{"formula": "tetragonal In3GaTe4", "sg": "I-42m, No. 121", "xc": "DFT (r2SCAN)", "unit cell volume [Å³]": 514.7, "number of formula units Z": 2}